Computed values

We ran DFT (LDA) on rhombohedral RuFeK2O6 in R3m (remark: another spin order may be lower) and found that its magnetic moment per formula unit is 1.16 μB. When monoclinic BiMn2Li2O6 in C2/m is calculated with PBE+U (remark: another spin order may be lower), the magnetic moment per formula unit is 7.00 μB. We ran r2SCAN+rVV10 on tetragonal Al2TeSe4 in I4/m and found that its magnetic moment per formula unit is 0.00 μB. When hexagonal GaTa2Zr2B6 in P-6m2 is calculated with DFT (r2SCAN), the magnetic moment per formula unit is 0.00 μB. We ran DFT (r2SCAN) on monoclinic Mn2Cu2O5 in C2/m and found that its magnetic moment per formula unit is 6.00 μB. We ran PBE+U on hexagonal Eu4OBr6 in P6_3mc and found that its magnetic moment per formula unit is 27.99 μB. When anorthite (CAS2) in P-1 is calculated with r2SCAN+rVV10, the magnetic moment per formula unit is 0.00 μB. We ran r2SCAN+D4 on orthorhombic niobium oxytrifluoride in P2_12_12_1 and found that its magnetic moment per formula unit is 0.00 μB. We ran DFT (r2SCAN) on orthorhombic Rh2AcGe in Cmcm and found that its magnetic moment per formula unit is 0.00 μB. We ran DFT (r2SCAN) on rhombohedral Ta7Li6N14 in R-3 and found that its magnetic moment per formula unit is 0.00 μB. We ran r2SCAN+U on SrLaCoFeO6 in R-3 and found that its magnetic moment per formula unit is 6.0 μB. We ran HSEsol on orthorhombic CdBaS2 in Pnma and found that its magnetic moment per formula unit is 0.00 μB. We ran HSE06+D3 on MoSe2 in C2/m and found that its magnetic moment per formula unit is 0.00 μB. We ran DFT (r2SCAN) on Li2BeSiS4 in I-4 and found that its magnetic moment per formula unit is 0.00 μB. We ran DFT-PBEsol on tetra-auricupride (AuCu) and found that its magnetic moment per formula unit is 0.00 μB. We ran PBEsol+SOC on cubic Au3Cr in Pm-3m and found that its magnetic moment per formula unit is 4.47 μB. When tetragonal InZn2NaTe4 in I-4 is calculated with hybrid DFT (HSE06), the magnetic moment per formula unit is 0.00 μB. We ran PBEsol0 on tetragonal Ga2CoSe4 in I-42m and found that its magnetic moment per formula unit is 0.00 μB. We ran DFT-PBE on trigonal Cd2EuAs2 in P-3m1 and found that its magnetic moment per formula unit is 6.97 μB. We ran DFT (r2SCAN) on orthorhombic FeReP in Pnma and found that its magnetic moment per formula unit is 0.00 μB. When monoclinic aluminium sulfide in Cc is calculated with DFT (r2SCAN), the magnetic moment per formula unit is 0.00 μB. When monoclinic VTi2Se6 in C2/m is calculated with r2SCAN+D3(BJ)-ATM (remark: other calculations of this phase find no net moment), the magnetic moment per formula unit is 1.34 μB. When tetragonal MnW8 in I4/mmm is calculated with DFT (r2SCAN), the magnetic moment per formula unit is 2.29 μB. When tetragonal Fe2Mn4GeSi in P-4m2 is calculated with DFT (r2SCAN), the magnetic moment per formula unit is 2.73 μB.